{"formula": "MgMn2I6", "sg": "C2/m", "xc": "r2SCAN+U+rVV10", "net moment per formula unit [μB]": 0.00}